Simulation summary

tetragonal Rb3Pu4O13 [#139] by DFT-r2SCAN → unit-cell volume 626.0 Å³, number of formula units Z 2
monoclinic Ca4AgO5 [#12] by DFT-r2SCAN → unit-cell volume 272.6 Å³, number of formula units Z 2
orthorhombic PbSn3Ge4 [#38] by GFN1-xTB (tight binding) → unit-cell volume (16 atoms) 465.8 Å³, volume per atom 29.11 Å³
hexagonal Ni2Cu2InSn [#187] by DFT-r2SCAN → unit-cell volume (Z = 1) 85.27 Å³, volume per atom 14.21 Å³
cubic ZrSiO4 (zirconium silicate) [#216] by PBE+U → unit-cell volume (24 atoms) 569.9 Å³
Ti [Im-3m] by rev-vdW-DF2 → unit-cell volume 33.69 Å³, number of atoms in the cell 2
rhombohedral Ba2PBr [#166] by rSCAN → unit-cell volume (hexagonal axes) 450.0 Å³, number of atoms in the cell 12
rhombohedral CoAsO3 [#161] by DFT-PBEsol → unit-cell volume (hexagonal axes, Z = 6) 310.8 Å³
orthorhombic TaCo [#63] by DFT-r2SCAN → unit-cell volume (Z = 12) 332.9 Å³, volume per atom 13.87 Å³
rhombohedral LaIr3 [#166] by DFT-r2SCAN → unit-cell volume (hexagonal axes, Z = 9) 666.7 Å³
IrSi [P213] by LAK → unit-cell volume 107.6 Å³, number of atoms in the cell 8
cubic Ba3GeO5 [#215] by rigid-ion Morse (force field) → unit-cell volume (9 atoms) 179.2 Å³
alpha-germanium monosulfide by DFT (LDA) → unit-cell volume 153.0 Å³, number of formula units Z 4
tetragonal Hg2ZnSe3 [#119] by PET-OMat-S+D3(BJ) (machine-learned potential) → unit-cell volume 324.8 Å³, number of formula units Z 2
trigonal Sc2MoO6 [#150] by r2SCAN+rVV10 → unit-cell volume 311.3 Å³, number of atoms in the cell 27, volume per atom 11.53 Å³
Cu9Mg8Fe3Sb4O27 [P-62m] by r2SCAN+U → unit-cell volume 603.3 Å³, number of atoms in the cell 51